CaYbBr4 [C2/m]; r2SCAN+rVV10; Yb–Br nearest-neighbor distance 2.88 Å; Ca–Br nearest-neighbor distance 2.89 Å
B20 NiSi, Cu(Si) defect, 1 in 16; HSE06 hybrid DFT; ΔE_sub -1.28 eV
BaNiS3 [P63/mmc]; DFT (PBEsol); average volume per atom 20.4 Å³/atom
Ti8Ge2C3N3 [P-3m1]; r2SCAN meta-GGA; DOS at E_F 0.31 per eV per atom